DFT results

Within rVV10, IrC4N2H4Br2 (space group Cmmm) is found to have a unit-cell volume of 329.9 Å³ and a number of formula units Z of 2.

IrAsTe (space group P213, No. 198) was studied in LAK, where its unit-cell volume equals 247.6 Å³, its number of formula units Z equals 4 and its volume per atom equals 20.63 Å³.

Within r2SCAN, La2GdO4 (space group P63/mmc, No. 194) is found to have a unit-cell volume (28 atoms) of 497.6 Å³.

Ti3Fe (space group Immm, No. 71) was studied in LDA, where its unit-cell volume (8 atoms) equals 111.3 Å³ and its volume per atom equals 13.91 Å³.